Within r2SCAN meta-GGA, Mg1 Nb2 Si1 in Pbcm, No. 57 is found to have a magnetic moment per atom of 0.00 μB/atom.
Within r²SCAN+rVV10, Ni3 Rh2 in Immm, No. 71 (-1.5% biaxial strain in the (100) plane, other dimensions held) is found to have a magnetic moment per atom of 0.89 μB/atom.